First-principles data

With r2SCAN+U, we obtain for Mn$_{2}$CrTaO$_{6}$ (R3) an average self-force constant of Mn of 137 N/m, an average self-force constant of Cr of 331 N/m, an average self-force constant of Ta of 461 N/m and an average self-force constant of O of 208 N/m. With r²SCAN, we obtain for MnNiPd6 (P4/mmm) a cohesive energy of the solid of 4.22 eV per atom and a ρ of 10.81 g/cm^3. Calculations on CaNiCuP$_{2}$ (P4/nmm) with r²SCAN yield a ρ of 5.06 g/cm^3, a decomposition energy (negative if stable) of -9 meV/atom, a cohesive energy of the solid of 4.29 eV per atom and a DOS(E$_{F}$) of 0.23 per eV per atom. Calculations on CsRbGa$_{2}$Br$_{8}$ (R$\bar{3}$) with r2SCAN+rVV10 yield a conduction-band effective mass parallel to the ab plane of 0.48 m_e and an electron mass parallel to the c-axis of 0.78 m_e.